DFT results

Ga1 Pb4 [No. 139] | PBEsol | volume of the unit cell 276.5 Å³ | number of atoms in the cell 10